Calculations on Ga4Cu5Mg2 (space group Fmmm) with r2SCAN yield a mean Bader basin volume V_Bader of Mg of 7.0 Å3, a mean Bader basin volume V_Bader of Cu of 16.8 Å3 and a mean Bader basin volume V_Bader of Ga of 19.0 Å3. With rVV10, we obtain for Al3Cu4Ti (space group I4/mmm) a volume per atom of 14 A^3/atom. With r2SCAN, we obtain for La2O2CN2 (space group P-3m1) a volume per atom of 17 A^3/atom. Calculations on CoSn-type SnFe with r2SCAN yield a modulus of elasticity in shear of 53 GPa and an E of 134 GPa. With LDA, we obtain for Al substituting for Se (site 1 of 2) in epsilon-InSe (space group P-6m2) (1 in 16) (remark: doubtful: the moment doesn't fit the electron count, so bands are partly filled on this k-mesh) a calculated energy of the lowest unoccupied state relative to the highest occupied state of 0.000 eV. With r2SCAN, we obtain for AlCr2C (space group R-3m) a C_abs/V of a small sphere in water (400–700 nm) of 14 μm²/μm³ and a C_abs/V of a small sphere in water (700–1350 nm) of 4.1 μm²/μm³. Calculations on Al4WTi3 (space group C2/m) with HISS yield a volume per atom of 16 A^3/atom. With r2SCAN, we obtain for Ca4GeO6 (space group R-3c) a lattice thermal conductivity along the a axis at 300 K from the Boltzmann transport equation with r2SCAN of 4.65 W/(m K), a κL along b at 300 K (r2SCAN, phonon BTE) of 4.65 W/(m K), a lattice thermal conductivity along [001] at 300 K obtained by solving the BTE with r2SCAN force constants of 6.86 W/(m K), a phonon mean free path at 50% cumulative lattice thermal conductivity at 300 K (BTE, r2SCAN) of 20.3 nm, an isotopically pure average lattice thermal conductivity at 300 K (r2SCAN, BTE) of 5.43 W/(m K) and a four-phonon (4ph) share of scattering among the phonons responsible for heat transport at 300 K from the Peierls–Boltzmann equation in r2SCAN of 6.5 %. With r2SCAN, we obtain for EuZn5 (space group P6/mmm) a Fermi-level density of states of 0.43 per eV per atom. Calculations on amorphous Ta18.6Ga9.1Pb6.1O66.2 with r2SCAN+rVV10 (remark: a learned potential made the glass) yield a mass per unit volume of 7.305 g cm⁻³, an E of 77.938 GPa, a mean coordination of the cations of 5.459, an avg. bond length of 2.072 angstrom and a formation energy of -2.589 eV/atom. Calculations on CoMo2B2 (space group Immm) with r2SCAN yield a volume per atom of 10 A^3/atom. Calculations on Sr2CuO2F (space group R-3m) with HSE06 yield a calculated minimum direct energy gap of 4.31 eV and a calculated band gap with SOC of 3.81 eV.